With r²SCAN+rVV10, we obtain for CuYCaI$_6$ (C2, no. 5) a formation energy of -1.29 eV/atom.